First-principles data

r2SCAN+rVV10 predicts that Sr2TaN3 (space group C2/c) has a magnetic moment per formula unit of 0.00 μB. r2SCAN+rVV10 gives TaVIr2O8 (space group Immm) (remark: another spin order may be lower) a total spin moment of 0.54 μB/formula unit. r2SCAN gives L12 Ni3Ge a total magnetic moment of 0.00 μB per formula unit. r2SCAN gives NbWNi6 (space group Pmm2) a total magnetic moment of 0.00 μB per formula unit. r2SCAN predicts that MnBi2Te4 (space group R-3m) (remark: other calculations of this phase find no net moment) has a total magnetic moment of 5.00 μB/formula unit. r2SCAN+rVV10 predicts that InGeSb (space group P3) has a total magnetic moment per formula unit of 0.00 μB. r2SCAN+rVV10 gives CrRuTe3 (space group P-31c) a magnetic moment of 0.00 μB per formula unit. HSEsol gives CsAg5Te3 (space group P42/mnm) a total spin moment of 0.00 μB per formula unit. EV93 predicts that Ti2CrMn2Fe (space group C2/m) (remark: doubtful; another spin order may be lower) has a net magnetic moment per f.u. of 3.04 μB. PBEsol+U predicts that PbLaFe2O6 (space group R32) (remark: another spin order may be lower) has a net magnetic moment of 9.0 μB/formula unit. r2SCAN+rVV10 predicts that Ca2GaGeN2 (space group P4mm) has a total spin moment of 0.00 μB/formula unit. r2SCAN gives Sc8CuGa2 (space group C2/m) a magnetic moment of 0.00 μB per formula unit.